First-principles data

orthorhombic Ag<sub>2</sub>HgPbS<sub>2</sub>Te<sub>2</sub> (space group Aem2) / MS0 / cell volume V (32 atoms) 940.7 Å³ / volume per atom 29.40 Å³
cubic YIr<sub>3</sub>B (space group Pm-3m) / DFT (r2SCAN) / cell volume V (5 atoms) 74.05 Å³
trigonal Cd<sub>3</sub>IBr<sub>5</sub> (space group P31m) / HSE06+D3 / cell volume V (Z = 1) 262.4 Å³
Sn4SSe7 (space group Pm) / PBE+D3(BJ) / cell volume V (12 atoms) 317.4 Å³